CdMg4S5 (I-4m2), for T = 300 K / DFT (r2SCAN) / median free path (heat carriers): 38 nm / median speed (heat carriers): 2.7 km/s / median lifetime (heat carriers): 15 ps
CoGeO4Zn (P4122), for T = 300 K / r2SCAN+U / median free path (heat carriers): 180 nm / median speed (heat carriers): 3.6 km/s / median lifetime (heat carriers): 30 ps
AsCrSe (P213), for T = 300 K / DFT (r2SCAN) / median free path (heat carriers): 120 nm / median speed (heat carriers): 2.8 km/s / median lifetime (heat carriers): 39 ps
CuGeS3 (P21/m), for T = 300 K / r2SCAN+rVV10 / median free path (heat carriers): 24 nm / median speed (heat carriers): 2.5 km/s / median lifetime (heat carriers): 8.8 ps
tavorite CoFLiO4S, for T = 600 K / r2SCAN+U / median free path (heat carriers): 7.7 nm / median speed (heat carriers): 2.9 km/s / median lifetime (heat carriers): 2.5 ps
As2CuO8Sr2 (C2/m), for T = 300 K / DFT (r2SCAN) / median free path (heat carriers): 8.0 nm / median speed (heat carriers): 2.4 km/s / median lifetime (heat carriers): 3.0 ps
IS8Si2Tb3 (C2/c), for T = 600 K / DFT (r2SCAN) / median free path (heat carriers): 5.2 nm / median speed (heat carriers): 2.0 km/s / median lifetime (heat carriers): 2.5 ps
EuGeNaO4 (Pnma), for T = 300 K / DFT (r2SCAN) / median free path (heat carriers): 31 nm / median speed (heat carriers): 2.5 km/s / median lifetime (heat carriers): 13 ps
CuLaP2Zn (P3m1), for T = 600 K / DFT (r2SCAN) / median free path (heat carriers): 14 nm / median speed (heat carriers): 2.5 km/s / median lifetime (heat carriers): 5.2 ps
Ag2I6O18Ti (R-3), for T = 300 K / DFT (r2SCAN) / median free path (heat carriers): 3.5 nm / median speed (heat carriers): 1.8 km/s / median lifetime (heat carriers): 2.5 ps
Ni7PtSi8 (P-1), for T = 600 K / DFT (r2SCAN) / median free path (heat carriers): 27 nm / median speed (heat carriers): 3.6 km/s / median lifetime (heat carriers): 7.0 ps